compound, space group, system, expt., functional, E_f [eV/atom]
orthorhombic SrPdGa, No. 62, -, -, DFT-r2SCAN, -0.7
cubic CsVO3, No. 221, -, -, r2SCAN+rVV10, -2.0
tetragonal IrHg, No. 123, -, -, DFT-r2SCAN, 0.6
K2PtAs2, Cmcm, -, -, r2SCAN+rVV10, -0.6
trigonal In2AlP2As, No. 156, -, -, DFT-PBEsol, -0.3
tetragonal Zr2Pt2GaSb, No. 122, without spin polarization, -, r2SCAN+D3, -1.1
trigonal BiSb2, No. 164, -, -, r2SCAN+rVV10, 0.0
gamma-CoV2O6, -, -, -, r2SCAN+U, -2.1
trigonal Ni2SiO4, No. 147, -, "Ni2SiO4 (Pnma): formation enthalpy = -329.4 kcal/mol (298 K, from 800-1100 C equilibria, heat capacity assumed equal to Fe2SiO4, CO/CO2 equilibrium)", r2SCAN+U, -1.9
hexagonal WReSe4, No. 187, -, -, DFT (LDA), -0.4
orthorhombic TcIrPt, No. 63, -, -, DFT-PBEsol, -0.2
hexagonal CsMnSb, No. 194, -, -, r2SCAN+rVV10, -0.3
tetragonal TaRuRhCu, No. 99, -, -, WC, -0.3
orthorhombic K2BeTiO4, No. 20, -, -, DFT-r2SCAN, -2.7
hexagonal Ba2Zn2GaGe, No. 187, -, -, DFT-r2SCAN, -0.5
rhombohedral LiPt3Sn2, No. 166, -, -, DFT-r2SCAN, -0.6